Measured properties

According to lab measurements, UPt3 (normal state, extrapolated to 0 K) has a Sommerfeld coefficient of 360 mJ/(mol K²).

According to lab measurements, URu2Si2 (approximate) has a Sommerfeld coefficient of 50 mJ/(mol K²).

In the laboratory, Co shows a Sommerfeld coefficient of 4.9 mJ/(mol K²).

According to lab measurements, Cu0.325Ti0.675 (amorphous, melt-spun ribbon) has a Sommerfeld coefficient of 5.06 mJ/(mol K²).